H5NO10P3Sm in P-1, No. 2; r2SCAN+rVV10; single-crystal elastic constant C45: 6.7 GPa; single-crystal elastic constant C46: 6.4 GPa; single-crystal elastic constant C56: 6.6 GPa
Pd2Ag6Au in P42/mnm; DFT (r2SCAN); unscreened Drude plasma frequency ħω_p: 7.10 eV; plasmonic figure of merit −ε′/ε″ at 633 nm: 0.75; solar absorptance at zero transmittance: 28 %; visible light transmission (VLT) through a 10 nm film: 38 %; hyperbolic bandwidth: 0.00 eV; mean ε2 over 800–2500 nm (interband only, no Drude term): 7.4
VCrNi8 in P4/m; DFT (r2SCAN); lowest zone-center optical phonon frequency (negative if imaginary): 162.4 cm-1
Al3Pt4Sc2 in Cmce, No. 64; DFT (r2SCAN); N(EF) with SOC: 0.41 per eV per atom; spin-orbit-corrected cohesive energy E_coh: 5.57 eV/atom